Calculated properties

Formula, Symmetry, Method, Effective electron mass in the b direction [m_0]
monoclinic MnMgBr4, P2/m, r2SCAN+U+rVV10, 0.68